* zinc-blende ZnTe, diffusion of interstitial calcium, doubly positive: DFT (r2SCAN) migration energy (E_m) for three-dimensional transport 1.37 eV
* CaO6SbTa (P-31c): DFT (r2SCAN) frequency of the highest polar LO mode 715 cm⁻¹
* Cl6K2LiPu (P21/c): r²SCAN+U computed bandgap energy 2.06 eV
* Li6FeN4 (P42/nmc): DFT (r2SCAN) bulk elastic modulus 91 GPa
* F4MnSn (P-1): r²SCAN+U B/G 1.06, longitudinal sound velocity 3.48 km s⁻¹, S-wave velocity V_S 2.25 km s⁻¹, average acoustic velocity 2.47 km s⁻¹, T_D 301 K, theoretical minimum κ_L 0.74 W/mK
* Fe3Ir (P63/mmc), +3% biaxial strain in the (0001) plane: vdW-DF-cx computed bandgap energy 0.00 eV
* bcc tungsten, diffusion of interstitial boron: DFT (r2SCAN) migration energy (E_m) for three-dimensional transport 1.74 eV
* FeO6RhSr2 (R-3): hybrid DFT (HSE06) computed direct gap E_g^dir 0.57 eV
* zinc-blende gallium phosphide, diffusion of interstitial sulfur, net charge 0: DFT (r2SCAN) migration energy (E_m) for three-dimensional transport 0.86 eV
* amorphous Co57Ni10B33 (at.%): DFT (r2SCAN) (remark: a learned potential made the glass) mass per unit volume 7.954 g/cm³, average coordination number 11.75, bond length (mean) 2.326 Å, energy of formation ΔE_f -0.030 eV atom⁻¹
* Hf2MgZn3 (P4/mmm): DFT (r2SCAN) dip position in the reflection spectrum 460 nm, R at the reflectance dip 48 %
* Ca11GaSb9 (Iba2): r²SCAN+rVV10 electron effective mass along [010] 1.5 m_0, electron effective mass m_e* along the c direction 1.7 m_0, a-axis electron effective mass 3.2 m_0